Calculations on Ta2WN3 in P3 with r2SCAN yield a cell volume of 135.1 Å³ and a number of atoms in the cell of 12.
With PBEsol, we obtain for InGa6As7 in R3m a cell volume (hexagonal axes) of 985.3 Å³ and a number of formula units Z of 3.
Calculations on Fe6ZnSi in P4/mmm with r2SCAN (remark: doubtful: it relaxed to a cell whose proportions differ from the given one's by over 8%) yield a cell volume of 93.73 Å³, a number of formula units Z of 1 and a volume per atom of 11.72 Å³.
Calculations on GaGeO3 in P-31m with r2SCAN yield a cell volume of 124.3 Å³ and a number of formula units Z of 2.
With PBEsol, we obtain for MoGeSi in C2/m a cell volume (Z = 4) of 168.4 Å³.
Calculations on InGaAsSb in Pmm2 with PBE yield a cell volume of 119.4 Å³ and a number of formula units Z of 1.
With PBEsol, we obtain for TiMo in Pmmn a cell volume (8 atoms) of 125.4 Å³ and a volume per atom of 15.67 Å³.
With PBEsol, we obtain for antifluorite Mg2Ge in Fm-3m a cell volume of 258.2 Å³ and a number of formula units Z of 4.